Calculated properties

DFT-r2SCAN run on Ba3SbO6 [P21/c] finished: magnetic moment = 0.10 μB/atom
DFT-HSE06 run on orthorhombic Pt2Co5Cu [Cmmm] finished: magnetic moment = 1.40 μB/atom
DFT-r2SCAN run on tetragonal CaRh2IrC [P4/mmm] finished: magnetic moment = 0.04 μB/atom
DFT-r2SCAN run on monoclinic LiMn8Al3B8 [P2/m] finished: magnetic moment = 0.00 μB/atom
OFR2 run on BaIrPtO6 [P312], +0.5% biaxial strain in the (0001) plane finished: magnetic moment = 0.30 μB/atom
DFT-r2SCAN run on monoclinic Ba8SrCa2 [C2/m] finished: magnetic moment = 0.01 μB/atom
r2SCAN+rVV10 run on rhombohedral Ba3Sc4O9 [R-3m] finished: magnetic moment = 0.00 μB/atom
DFT-r2SCAN run on Ba4LaRu3O12 [C2/m] finished: magnetic moment = 0.00 μB/atom